Calculated properties

Formula & Space group & Method & Theoretical E_onset − Eg [eV] & Direct absorption onset at α = 10 μm⁻¹ [eV] & Absorption coefficient at 589 nm from direct transitions [per μm] & Ideal solar cell efficiency η (thickness L = 0.5 μm, direct absorption) [%] \\
\hline
SrCe2ZnN4 & Cmcm & r2SCAN shifted to the HSE06 gap & 0.26 & 2.87 & 0.00 & 10.5 \\
Ge3Si13 & P1 & r2SCAN shifted to the HSE06 gap & 1.51 & 3.09 & 0.27 & 6.0 \\